First-principles data

We ran r2SCAN+rVV10 on (NH4)2Cd3(SO4)3(OH)2·2H2O in Cmc21 and found that its mean Bader charge (N) is -1.17 e, its mean Bader charge (H) is 0.56 e, its mean Bader charge (Cd) is 1.42 e, its mean Bader charge (S) is 4.06 e and its mean Bader charge (O) is -1.37 e.
We ran r2SCAN+rVV10 on Ca2InBi2 in P63/mmc and found that its mean Bader charge (Ca) is 1.39 e, its mean Bader charge (In) is -0.10 e and its mean Bader charge (Bi) is -1.34 e.
When Y2NiRh4As3 in P-4m2 is calculated with r²SCAN, the mean Bader charge (Y) is 1.79 e, the mean Bader charge (Ni) is -0.02 e, the mean Bader charge (Rh) is -0.63 e and the mean Bader charge (As) is -0.35 e.
We ran r2SCAN+rVV10 on C8H8BrClO in P21/c and found that its mean Bader charge (C) is 0.13 e, its mean Bader charge (H) is 0.08 e, its mean Bader charge (O) is -1.17 e, its mean Bader charge (Br) is -0.18 e and its mean Bader charge (Cl) is -0.27 e.